At the MACE-MPA-0 (machine-learned potential) level, the (001) surface of NiV$_{2}$S$_{4}$ [C2/m] (film thickness 10.4 Å) shows a surface energy per unit area of 1.3 J m⁻². At the DFT (PBEsol) level, the (114) surface of Ca$_{3}$Ni$_{4}$Si$_{4}$ [Immm] (spin polarisation off) shows a surface energy per unit area of 1.2 J m⁻². According to DFT (r2SCAN), the (001) surface of Nb$_{4}$SbSe$_{8}$ [F-43m] (film thickness 15.8 Å) has a surface energy per unit area of 0.2 J m⁻². At the DFT (r2SCAN) level, the (131) surface of FePd5 [Cmmm] shows a surface energy per unit area of 1.6 J m⁻². At the r2SCAN+D3(BJ)-ATM level, the (10-10) surface of GaAl$_{2}$P$_{3}$ [P31m] (film thickness 11.6 Å) shows a surface energy per unit area of 1.0 J m⁻². At the PBEsol+D3 level, the (10-10) surface of Ca$_{2}$Ag$_{6}$Zn [P-3m1] (film thickness 10.1 Å) (remark: doubtful: it includes the strain energy of another functional's geometry) shows a surface energy per unit area of 1.3 J m⁻². According to DFT (r2SCAN), the (110) surface of Heusler ScPd$_{2}$Al (film thickness 11.1 Å) has a surface energy per unit area of 1.4 J m⁻². According to DFT (r2SCAN), the (101) surface of BaCdS2 [Pnma] has a surface energy per unit area of 0.5 J m⁻². At the r2SCAN+rVV10 level, the (111) surface of CuIn$_{5}$Te$_{8}$ [C2] shows a surface energy per unit area of 0.5 J m⁻². According to DFT (PBEsol), the (0001) surface of Ti$_{6}$Ta$_{2}$Mo [P-3] (film thickness 5.6 Å) has a surface energy per unit area of 2.3 J m⁻². At the r2SCAN+rVV10 level, the (0001) surface of MgSi$_{4}$C$_{4}$O [P3m1] shows a surface energy per unit area of 2.6 J m⁻². At the DFT (r2SCAN) level, the (110) surface of AgAlO$_{2}$ [I-42d] shows a surface energy per unit area of 1.5 J m⁻².